{"compound": "In₂Ga₂N₃As", "space_group": "Pmm2", "method": "r2SCAN meta-GGA", "volume of the unit cell [Å³]": 127.0, "number of formula units Z": 1}
{"compound": "β-HfNBr", "space_group": "R-3m", "method": "CHGNet 0.3.0+D3(BJ) (machine-learned potential)", "unit-cell volume (hexagonal axes) [Å³]": 327.0, "number of atoms in the cell": 18}
{"compound": "Nb3B2C", "space_group": "Cmmm", "method": "r2SCAN meta-GGA", "cell volume V [Å³]": 138.8, "number of formula units Z": 2, "volume per atom [Å³]": 11.57}
{"compound": "SrCaO₂", "space_group": "I4₁/amd", "method": "r2SCAN meta-GGA", "cell volume [Å³]": 248.2, "number of atoms in the cell": 16, "volume per atom [Å³]": 15.51}
{"compound": "Ti3Zn2Cd", "space_group": "Cmmm", "method": "optPBE-vdW", "remark": "doubtful", "cell volume (Z = 2) [Å³]": 201.5, "volume per atom [Å³]": 16.80}
{"compound": "MnMo3Ga4", "space_group": "P4/mmm", "method": "GGA-PBEsol", "remark": "not the ground state", "unit-cell volume [Å³]": 115.8, "number of formula units Z": 1}
{"compound": "Hf₅TaVC₃", "space_group": "P3m1", "method": "GGA-PBEsol", "volume of the unit cell (Z = 1) [Å³]": 155.4}
{"compound": "MgCdS2", "space_group": "R3m", "method": "DFT-LDA", "cell volume V (hexagonal axes) [Å³]": 275.7, "number of formula units Z": 3}